Calculated properties

## Nb2V2W3 (C2/m)
DFT (r2SCAN) results
energy above the ground-state hull: 68 meV per atom
cohesive energy per atom: 6.60 eV per atom
DOS(EF): 0.91 per eV per atom
unenhanced Sommerfeld coefficient γ: 15.05 mJ/(mol K²)
ρ_calc: 12.65 g/cc
SOC-corrected formation energy: -0.002 eV per atom